Calculated properties

According to GGA-PBEsol, Al2GaN3 (space group No. 119) (-2% biaxial strain parallel to (001)) (remark: doubtful) has a hole eff. mass (directional harmonic avg.) of 0.580 m0.
At the PBE0 level, the Ca-vacancy pair (Ca_Ga–V_Ga) in monoclinic Ga2O3 (remark: Ca_Ga–v_Ga(+3) can rearrange into a lower defect; the host may rearrange around Ca_Ga–v_Ga(+3); Ca_Ga–v_Ga can rearrange into a lower defect; v_Ga(+2) can rearrange into a lower defect; the host may rearrange around v_Ga(+2); v_Ga can rearrange into a lower defect) shows an association energy for Ca_Ga⁺ + V_Ga²⁺ → (Ca_Ga–V_Ga)³⁺ (positive if bound) of 1.20 eV.
At the r²SCAN level, WNb4Ta2 (space group No. 2) shows a DOS at EF of 1.14 per eV per atom.
At the r²SCAN level, Bi2Ti4O11 (space group C2/c) (remark: without LO-TO splitting) shows a highest-frequency Γ mode without LO–TO splitting of 891 cm⁻¹.
At the r2SCAN shifted to the HSE06 gap level, Ba2Sb2O5 (space group No. 14) shows a n(0) of 2.12, an ε∞ of 4.51, a n(589 nm) of 2.22, a birefringence in the long-wavelength limit of 0.134, a refractive-index anisotropy at 589 nm of 0.180 and an absorption threshold for vertical transitions at α = 1 μm⁻¹ of 2.79 eV.
According to r2SCAN+U, Co3Fe4P6O24 (space group No. 2) has an elastic constant C44 of 56.7 GPa, an elastic constant C55 of 58.2 GPa, an elastic constant C66 of 55.5 GPa, an elastic constant C14 of -10.5 GPa, an elastic constant C15 of -10.1 GPa and an elastic constant C16 of 0.6 GPa.
At the r²SCAN level, AlCuV2 (space group No. 123) shows a magnetic moment of 0.00 μB per atom.
At the r²SCAN level, MnNi2Se4 (space group No. 12) shows a resistivity–mean free path product along the worst axis of 37.9 ×10⁻¹⁶ Ω m².
At the r2SCAN+rVV10 level, CdAg2SiS4 (space group No. 121) shows a ρ_calc of 4.58 g/cm3, an E_hull (compound itself excluded from the hull) of 15 meV/atom and a cohesive energy per atom of 3.65 eV per atom.
According to r2SCAN+rVV10, Fm-3m Ir2P(111) on P-1 Fe3Al2Si3(001) has a shortest interatomic distance across the interface of 2.21 angstrom and an interface dipole of 0.59 eV.
At the optB86b-vdW level, SrPbHf2O6 (space group Imm2) shows a CBM effective mass of 0.49 m0.
At the r2SCAN+rVV10 level, SnMgCs2Br6 (space group No. 225) shows a CBM effective mass of 0.36 m0.
At the r2SCAN+rVV10 level, HfSe12P2 (space group No. 1) shows a V/N of 29.6 A^3/atom.
At the GGA-PBEsol level, MgCoAl4O8 (space group F-43m) shows a magnetic moment of 0.21 μB per atom.
At the r2SCAN with HSE06 band edges level, a vacancy on the S sublattice (V_S) in NaKS (space group No. 62) (remark: further charges may be stable) shows a charge-state transition level (2+/+) referenced to the VBM of 1.37 eV, a charge-state transition level (2+/+) under the CBM of 2.25 eV, a charge-state transition level (+/0) referenced to the VBM of 2.67 eV and a charge-state transition level (+/0) under the CBM of 0.94 eV.
At the r²SCAN level, CuNi5Fe2 (space group No. 139) shows an average imaginary part of the interband relative permittivity (800–2500 nm) of 29.